First-principles data

Crystal	Space group	Case	Method	Remark	Result
AgIn2SbTe2	Cmc2_1, No. 36	N(Te)	HSE06	-	(0/-) charge transition level above the VBM 0.07 eV; (0/-) charge transition level below the CBM 0.40 eV
orthorhombic yttrium cobaltite	-	Cl(O), Wyckoff 8d, x = 0.2, y = 0.55, z = 0.69	r²SCAN with HSE06 band edges	-	(+/0) charge transition level above the VBM 2.48 eV; (+/0) charge transition level below the CBM 0.69 eV
HgBeTe2	I-42d, No. 122	V(Be)	r²SCAN+rVV10 with HSE06 band edges	further charges may be stable	(2+/0) charge transition level above the VBM 0.08 eV; (2+/0) charge transition level below the CBM 1.83 eV; (0/-) charge transition level above the VBM 0.20 eV; (0/-) charge transition level below the CBM 1.71 eV; (-/2-) charge transition level above the VBM 0.33 eV; (-/2-) charge transition level below the CBM 1.58 eV
CaSnO3	R-3	O vacancy	DD-RSH-CAM	further charges may be stable	(2+/+) charge transition level above the VBM 3.84 eV; (2+/+) charge transition level below the CBM 2.48 eV; (+/0) charge transition level above the VBM 4.07 eV; (+/0) charge transition level below the CBM 2.25 eV
CsNa8B21O36	I-4, No. 82	Ba(Cs)	HSE06	-	(+/0) charge transition level above the VBM 5.47 eV; (+/0) charge transition level below the CBM 1.09 eV; (0/-) charge transition level above the VBM 6.38 eV; (0/-) charge transition level below the CBM 0.17 eV
Rh2O3(II)-type indium oxide	-	H(i)	HSE06	-	(+/0) charge transition level above the VBM 2.46 eV; (+/0) charge transition level below the CBM 0.01 eV
boron nitride	F-43m, No. 216	V(N)–C(B) pair	PBE0	C_B–v_N can rearrange into a lower defect	(2+/+) charge transition level above the VBM 2.93 eV; (+/0) charge transition level above the VBM 4.14 eV
Ba2MgBi2	Cmc2_1, No. 36	Ba(i)	DD-RSH-CAM	further charges may be stable	(2+/+) charge transition level above the VBM 1.02 eV; (2+/+) charge transition level below the CBM 0.03 eV; (+/0) charge transition level above the VBM 1.06 eV; (+/0) charge transition level below the CBM 0.00 eV
amorphous Hf33.33O66.67	-	F(i), mean across sites	r2SCAN	the same calculation in HSE06 failed its lab check; a learned potential made the glass	(0/-) charge transition level above the VBM 0.28 eV
antiperovskite Sr3GeO	Pnma, No. 62	O(Ge)	HSE06	further charges may be stable	(+/0) charge transition level above the VBM 0.30 eV; (+/0) charge transition level below the CBM 0.43 eV
sodium borohydride	P4_2/nmc, No. 137	Ca(Na)	DD-RSH-CAM	-	(+/0) charge transition level above the VBM 8.40 eV; (+/0) charge transition level below the CBM 1.55 eV; (0/-) charge transition level above the VBM 9.12 eV; (0/-) charge transition level below the CBM 0.83 eV
Ca4AsPO	I4mm, No. 107	F(O)	r²SCAN with HSE06 band edges	-	(+/0) charge transition level above the VBM 2.02 eV; (+/0) charge transition level below the CBM 0.01 eV
wurtzite beryllium telluride	-	Be(i)	HSE06	-	(2+/+) charge transition level above the VBM 1.28 eV; (2+/+) charge transition level below the CBM 1.63 eV; (+/0) charge transition level above the VBM 1.62 eV; (+/0) charge transition level below the CBM 1.29 eV; (0/-) charge transition level above the VBM 2.11 eV; (0/-) charge transition level below the CBM 0.81 eV
IGZO	P2/m, No. 10	V(Zn)–V(Zn) pair, ordered arrangement of the alloy atoms	HSE06	v_Zn–v_Zn can rearrange into a lower defect	(-/3-) charge transition level above the VBM 2.03 eV; (-/3-) charge transition level below the CBM 0.96 eV
alpha-quartz GeO2	P3121	Tb on Ge's site	HSE06	4f levels left out	(3+/2+) charge transition level above the VBM 1.07 eV; (3+/2+) charge transition level below the CBM 4.52 eV; (2+/+) charge transition level above the VBM 1.39 eV; (2+/+) charge transition level below the CBM 4.20 eV; (+/-) charge transition level above the VBM 1.95 eV; (+/-) charge transition level below the CBM 3.64 eV
Cu2HgSiTe3Se	Cm, No. 8	La(Hg)	r²SCAN+rVV10 with HSE06 band edges	-	(+/0) charge transition level above the VBM 0.70 eV; (+/0) charge transition level below the CBM 0.01 eV